DFT results

We ran r2SCAN on Li2PtSi3 (No. 194) and found that its distance to the convex hull is 0.0 meV/atom, its atomization energy per atom is 4.33 eV per atom, its N(E_F) is 0.03 per eV per atom, its bare electronic specific heat coefficient γ is 0.48 mJ/(mol K²), its ρ is 5.64 g/cm^3 and its SOC-corrected formation energy is -0.522 eV per atom.

When NbMnGe (No. 189) is calculated with r2SCAN, harmonic, the high-to-low edge ratio of the lowest-lying vibrational band gap at the r2SCAN level (1 if no gap opens) is 1, the E_ZPE (r2SCAN) is 36.0 meV/atom and the vibrational entropy S_vib at 298 K (r2SCAN) is 87.6 J/(mol K).

We ran r2SCAN on Mg2Pt3Zn4 (No. 12) and found that its distance to the convex hull is 52 meV/atom, its atomization energy per atom is 3.50 eV per atom, its N(E_F) is 0.29 per eV per atom, its bare electronic specific heat coefficient γ is 6.03 mJ/(mol K²), its ρ is 11.18 g/cm^3 and its SOC-corrected formation energy is -0.552 eV per atom.

When a (0001)-oriented slab of Fe (about 8 Å thick, with In for the outermost Fe) is calculated with PBEsol+DMFT, the γ_el is 6.496 mJ/(mol K²).

When Sr2Cu5Al5 (Amm2) is calculated with r2SCAN, the distance to the convex hull is 40 meV/atom, the atomization energy per atom is 3.70 eV per atom, the N(E_F) is 0.33 per eV per atom, the bare electronic specific heat coefficient γ is 9.5 mJ/(mol K²) and the ρ is 4.76 g/cm^3.

When ordered W0.5Mo0.5 (No. 65) is calculated with r2SCAN, the C_v(50 K) is 4.9 J/(mol K), the C_v(100 K) is 14.7 J/(mol K), the C_v(200 K) is 21.6 J/(mol K), the C_v(298 K) is 23.3 J/(mol K), the C_v(600 K) is 24.5 J/(mol K) and the C_v(1000 K) is 24.8 J/(mol K).

When Sr3Ca4Bi4 (No. 71) is calculated with r2SCAN+rVV10, the distance to the convex hull is 102 meV/atom, the atomization energy per atom is 3.21 eV per atom, the N(E_F) is 0.33 per eV per atom, the bare electronic specific heat coefficient γ is 8.6 mJ/(mol K²), the ρ is 5.34 g/cm^3 and the SOC-corrected formation energy is -0.927 eV per atom.

We ran PBEsol+DMFT on Sr2PdAg3Ga4 (P-4m2) and found that its γ_el is 11.83 mJ/(mol K²).

We ran r2SCAN+rVV10 on a-C:H (85 at.% C and 15 at.% H, density 2.180 g/cm³) (remark: a learned potential made the glass) and found that its vibrational entropy at 300 K is 0.619 k_B per atom and its zero-point energy is 188 meV/atom.

We ran PBEsol+DMFT on Ti5TaSb2 (No. 115) (-2% uniaxial strain along [001]) and found that its γ_el is 39.936 mJ/(mol K²).

We ran PBEsol+DMFT on Zr3Ti3CoSe2 (No. 189) and found that its γ_el is 16.380 mJ/(mol K²).

When Ti4Ir2Zn3 (No. 12) is calculated with r2SCAN, the distance to the convex hull is 82 meV/atom, the atomization energy per atom is 4.67 eV per atom, the N(E_F) is 0.73 per eV per atom, the bare electronic specific heat coefficient γ is 15.48 mJ/(mol K²), the ρ is 9.19 g/cm^3 and the SOC-corrected formation energy is -0.514 eV per atom.

We ran PBEsol+DMFT on the (11-20) Zr4RuAlC2 surface (No. 187) (4.9 Å film) and found that its γ_el is 18.312 mJ/(mol K²).

We ran PBEsol+DMFT on FeB (No. 187) and found that its γ_el is 2.674 mJ/(mol K²). Experiment gives FeB (Pnma) a Sommerfeld coefficient of 10.33 mJ/(mol K²).

We ran r2SCAN on HfNbCN (No. 123) and found that its entropy at 298.15 K is 81.08 J/(mol K).

When the (100) surface of BaFeP (P4/nmm) (5.7 Å film) is calculated with PBEsol+DMFT, the γ_el is 71.01 mJ/(mol K²).

When beta-TeO3 (at 6 GPa) is calculated with PET-OMAD-S (machine-learned potential), the min. optical phonon freq. at Γ (imag. as negative) is 169.7 cm^-1, the mean linear thermal expansivity at 300 K is 6.867 10⁻⁶/K, the α_⊥c(300 K) is 6.488 10⁻⁶/K, the linear thermal expansivity along c at 300 K is 7.625 10⁻⁶/K, the Grüneisen parameter at 300 K is 0.940 and the Cp (300 K) is 73.16 J/(mol K).

When Ta7Cr (R-3m) is calculated with r2SCAN, the distance to the convex hull is 66 meV/atom, the atomization energy per atom is 7.34 eV per atom, the N(E_F) is 1.02 per eV per atom, the bare electronic specific heat coefficient γ is 19.28 mJ/(mol K²), the ρ is 15.62 g/cm^3 and the SOC-corrected formation energy is 0.055 eV per atom.

When TiNbMoCo (No. 216) is calculated with r2SCAN, the distance to the convex hull is 107 meV/atom, the atomization energy per atom is 5.53 eV per atom, the N(E_F) is 0.42 per eV per atom, the bare electronic specific heat coefficient γ is 3.96 mJ/(mol K²) and the ρ is 8.18 g/cm^3.

When CsNi2F6 (No. 227) is calculated with r2SCAN+U, the distance to the convex hull is 0.0 meV/atom, the N(E_F) is 0.16 per eV per atom, the bare electronic specific heat coefficient γ is 3.42 mJ/(mol K²) and the ρ is 4.62 g/cm^3.

When ordered W0.5Mo0.5O2 (No. 44) is calculated with PBEsol+DMFT, the γ_el is 3.921 mJ/(mol K²).

We ran r2SCAN on Ca3PtGa3 (No. 12) and found that its distance to the convex hull is 34 meV/atom, its atomization energy per atom is 3.64 eV per atom, its N(E_F) is 0.62 per eV per atom, its bare electronic specific heat coefficient γ is 10.22 mJ/(mol K²), its ρ is 5.25 g/cm^3 and its SOC-corrected formation energy is -0.710 eV per atom.

We ran r2SCAN on TaRu5Si4 (No. 123) and found that its distance to the convex hull is 18 meV/atom, its atomization energy per atom is 6.43 eV per atom, its N(E_F) is 0.35 per eV per atom, its bare electronic specific heat coefficient γ is 8.3 mJ/(mol K²), its ρ is 10.2 g/cm^3 and its SOC-corrected formation energy is -0.616 eV per atom.

When La2ScSnC (No. 123) is calculated with r2SCAN, the distance to the convex hull is 92 meV/atom, the atomization energy per atom is 5.17 eV per atom, the N(E_F) is 0.64 per eV per atom, the bare electronic specific heat coefficient γ is 7.50 mJ/(mol K²), the ρ is 5.92 g/cm^3 and the SOC-corrected formation energy is -0.621 eV per atom.

When Gd2Pd2Cd (P4/mbm) is calculated with r2SCAN, the distance to the convex hull is 0.0 meV/atom, the atomization energy per atom is 4.23 eV per atom, the N(E_F) is 0.63 per eV per atom, the bare electronic specific heat coefficient γ is 7.40 mJ/(mol K²) and the ρ is 9.49 g/cm^3.

We ran r2SCAN+U on LiVO2 (No. 12) and found that its C_v(50 K) is 4.0 J/(mol K), its C_v(100 K) is 21.6 J/(mol K), its C_v(200 K) is 57.2 J/(mol K), its C_v(298 K) is 75.6 J/(mol K), its C_v(600 K) is 92.8 J/(mol K) and its C_v(1000 K) is 97.2 J/(mol K).

When Cs2LaRuO6 (I4/mmm) is calculated with PBEsol+DMFT, the γ_el is 24.64 mJ/(mol K²).

We ran PBEsol+DMFT on ordered RhCd0.5Hg1.5 (No. 65) (-3% uniaxial strain along [010]) and found that its γ_el is 2.715 mJ/(mol K²).

When V2GeC (No. 194) is calculated with r2SCAN, the C_v(50 K) is 9.2 J/(mol K), the C_v(100 K) is 34.0 J/(mol K), the C_v(200 K) is 64.8 J/(mol K), the C_v(298 K) is 79.2 J/(mol K), the C_v(600 K) is 93.6 J/(mol K) and the C_v(1000 K) is 97.2 J/(mol K).

When Ca3Pd3TlPb2 (No. 38) is calculated with r2SCAN, the distance to the convex hull is 4 meV/atom, the atomization energy per atom is 3.58 eV per atom, the N(E_F) is 0.41 per eV per atom, the bare electronic specific heat coefficient γ is 8.73 mJ/(mol K²), the ρ is 8.39 g/cm^3 and the SOC-corrected formation energy is -0.677 eV per atom.

We ran PBEsol+DMFT on B2 FeSi and found that its γ_el is 1.898 mJ/(mol K²). As measured, FeSi (cubic, P213) has a Sommerfeld coefficient of 5.1 mJ/(mol K²) (linear term below 0.1 K, from defect-induced carriers).

When CuB2S4O16 (No. 2) is calculated with r2SCAN, the S_vib(50 K) is 32 J/(mol K), the S_vib(100 K) is 94 J/(mol K), the S_vib(200 K) is 221 J/(mol K), the S_vib(298 K) is 336 J/(mol K), the S_vib(600 K) is 619 J/(mol K) and the S_vib(1000 K) is 876 J/(mol K).